| crystal | space group | functional | result |
|---|---|---|---|
| C2SiSn | Pmm2, #25 | rev-vdW-DF2 | unit-cell volume 59.47 Å³; number of atoms in the cell 4 |
| PtSe6Sn2 | P-31m, #162 | LDA | unit-cell volume 210.6 Å³; number of formula units Z 1 |